trigonal V6C5(0001) grown on cubic ZnTe(111)B by r²SCAN+rVV10 => shortest interatomic distance across the interface 2.01 Å, interface dipole potential 0.93 eV
bixbyite In2O3 (space group Ia-3), Mo on In's site next to a vacancy of In by r²SCAN (remark: the host may rearrange around Mo_In–v_In(+3)) => metastable (+2/+3) charge transition level above the VBM 0.58 eV
InGaZnO4 (IGZO) (space group #10), Al-Sn pair (Al_Zn–Sn_In), atomically ordered alloy by HSE (remark: shallow levels aren't counted) => most favorable charge state for all EF from VBM to CBM 2 e
CoAgF4 (space group #14) by r²SCAN+U => mean Bader atomic volume of silver 18.2 Å³, mean Bader atomic volume of cobalt 7.4 Å³, mean Bader atomic volume of fluorine 12.5 Å³
Ga4InIr3La2 (space group #115) by r²SCAN => second-order elastic constant C11 140 GPa, second-order elastic constant C12 111 GPa, second-order elastic constant C13 109 GPa, second-order elastic constant C33 173 GPa, second-order elastic constant C44 42.1 GPa, second-order elastic constant C66 12.8 GPa
tetragonal CuInTe2(110) on cubic GaN(110) by r²SCAN+rVV10 with HSE06 band edges => ΔEv (CuInTe2 relative to GaN) 1.70 eV, ΔEc (CuInTe2 relative to GaN) -0.48 eV
Fe4YSi2 (space group #58) by r²SCAN => 4d orbital population per Y atom (occupied states) 2.4, occupied Y 4d band center relative to the Fermi level -2.65 eV, 3d orbital population per Fe atom (occupied states) 6.8, occupied Fe 3d band center relative to the Fermi level -2.44 eV, 3p orbital population per Si atom (occupied states) 3.2, occupied Si 3p band center relative to the Fermi level -3.51 eV
MgRhIn4 (space group Pmma) by r²SCAN => absorptive part of the interband relative permittivity at 0.5 eV 45, absorptive part of the interband relative permittivity at 0.75 eV 32, absorptive part of the interband relative permittivity at 1 eV 45, absorptive part of the interband relative permittivity at 1.25 eV 43, absorptive part of the interband relative permittivity at 1.5 eV 44, absorptive part of the interband relative permittivity at 2 eV 32
Ti3TaIn2 (space group P4/mmm), at 5 GPa by MACE-MPA-0 (machine-learned potential) => softest optical mode frequency at q = 0 (negative if unstable) 88.06 cm⁻¹
Zn4BeS3Te2 (space group #160), (10-10) in-plane biaxial strain of -2% by GGA-PBEsol (remark: without LO-TO splitting) => highest-frequency Γ mode without LO–TO splitting 519 cm⁻¹
Sn2Ga2Ca3SiO12 (space group #142) by r²SCAN => average volume per atom 12.1 Å³/atom
Cu2YLaO4 (space group #164) by r²SCAN shifted to the HSE06 gap => refractive index in the long-wavelength limit 2.05, electronic contribution to the dielectric constant 4.22, index of refraction at 589 nm 2.14, optical anisotropy Δn in the long-wavelength limit 0.126, Δn(589 nm) 0.163, Abbe number 16
Cs5AtCl4 (space group #87) by r²SCAN + SOC => valence-band spin splitting 0.00 meV, α (VB spin splitting) 0.00 eV Å, spin splitting of the conduction band 0.00 meV, conduction band spin splitting parameter αc 0.00 eV Å
cubic CuAu3(100) grown on cubic PaN(100) by r²SCAN+rVV10 => work of separation W_sep 2.57 J m⁻², shortest interatomic distance across the interface 2.99 Å, V_CPD 2.37 eV
NaLaRuH6 (space group F-43m) by r²SCAN => theoretical bandgap 2.62 eV
Cs3In13As10 (space group R3m), temperature: 600, bands: hse06, carriers: holes, doping: 19 by AMSET without the carriers' screening of phonons (r²SCAN's bands fitted to HSE06's, with spin-orbit coupling) => AMSET thermopower at 600 K for 10¹⁹ cm⁻³ hole doping 461 μV K⁻¹, AMSET-calculated p-type power factor maximized over carrier concentration at 600 K 19.8 μW/(cm K²), doping-optimised p-type AMSET power factor along the most favourable axis at 600 K 20.0 μW/(cm K²), best-to-worst-axis S²σ ratio at 600 K from AMSET, at the hole concentration that maximises the best-axis S²σ 1.0, peak p-type ZT at 600 K with an assumed lattice thermal conductivity 0.91
Rh2MgBa3O9 (space group #194) by r²SCAN => logarithmic derivative of the magnetic moment with respect to volume 0.18, K 116 GPa
RbVO(P2O7) (space group P21/c) by r²SCAN => main component Vzz of the EFG tensor at Rb 3.35 ×10²¹ V/m², quadrupole asymmetry parameter for rubidium 0.69, absolute value of eQV_zz/h at the rubidium nucleus 10.8 MHz, highest zero-field quadrupole resonance frequency of the Rb nuclei 5.82 MHz, main component Vzz of the EFG tensor at V -3.38 ×10²¹ V/m², quadrupole asymmetry parameter for vanadium 0.47
BiCrTe2 (space group R-3m) by r²SCAN + SOC => Bi orbital moment for magnetization along the c axis -0.004 μB, local orbital moment on Cr for spin quantisation along the a axis 0.023 μB
Fe2SrO4 (space group #74) by PBEsol+DMFT => maximum PM-phase persistent d-shell moment 4.753 μB, largest instantaneous d-electron local moment 4.776 μB
Se8S (space group #5), (110) slab by r²SCAN+rVV10 => surface energy γ 0.18 J m⁻²
UMn5P3 (space group Pnma) by r²SCAN => second-order elastic constant C44 89.6 GPa, second-order elastic constant C55 82.9 GPa, second-order elastic constant C66 103 GPa
In3O3N (space group #166), evaluated at temperature T = 300 K by r²SCAN => lattice thermal conductivity along the a axis 19 W/mK, b-axis lattice thermal conductivity 19 W/mK, lattice part of the thermal conductivity along c 21 W/mK
GaNi2W (space group #123) by r²SCAN => θD from the mean sound velocity 383.1 K
UFeRbS3 (space group #63) by r²SCAN => on-site magnetic moment m_Fe 2.93 μB, on-site magnetic moment m_U -2.05 μB
CoMn5Se12 (space group C2/m) by r²SCAN+rVV10 => formation energy -0.61 eV atom⁻¹
CuCrSrAs2 (space group #119) by r²SCAN (remark: metallic, and in good metals electrons carry most of the heat) => B/G ratio 2.39, longitudinal wave speed cL 4.10 km/s, transverse wave speed cT 2.13 km/s, average sound speed v_avg 2.38 km/s, θ_Debye 259 K, lower limit of lattice thermal conductivity 0.62 W/mK
Pt6RhMg (space group #123) by r²SCAN => magnetic moment 0.29 μB/atom
Ta2BaTl2O7 (space group #139) by r²SCAN => n-type DOS effective mass 1.1 m₀, effective conduction band density of states (300 K) 3.1e+19 cm⁻³, energy difference between the first and second conduction bands 0.07 eV, effective mass of a hole (m*h) 1.3 m₀, m*_DOS,h 3.3 m₀, NV (300 K) 1.5e+20 cm⁻³
Nd2Si2O7 (neodymium disilicate) (space group #92) by r²SCAN => ρ 5.18 g/cm^3, signed distance to the hull of all other phases (positive above) 46 meV atom⁻¹; vs lab value: Nd2Si2O7 (type A (tetragonal), P41): density = 5.44 g/cm³ (X-ray cell)
Ir2ScHf (space group #123) by MS-B86bl (remark: doubtful: it includes the strain energy of another functional's geometry) => total energy with respect to the Fm-3m-ordered phase 1.243 meV atom⁻¹
BiTbBr6 (space group #5) by r²SCAN+rVV10 shifted to the HSE06 gap (remark: 4f levels left out) => direct absorption edge (α = 1 μm⁻¹) 4.44 eV, theoretical absorption threshold measured from the band-gap energy 0.05 eV, direct absorption edge (α = 10 μm⁻¹) 4.53 eV, absorption coefficient at 589 nm from direct transitions 0.00 per μm, ideal solar cell efficiency for a 0.5 μm thick absorber with direct absorption only 0.0 %